Calculated properties

r²SCAN predicts that cobalt iron selenide (Co3FeSe4) [No. 8] has a calculated density of 5.41 g/cm3.